crystal, symmetry, theory, result
Ca2Pd3Au4, Fmmm, r2SCAN meta-GGA, unit cell volume 680.8 Å³; number of formula units Z 4
AlAsO4, No. 65, GGA-PBEsol, unit cell volume 108.9 Å³; number of formula units Z 2; volume per atom 9.076 Å³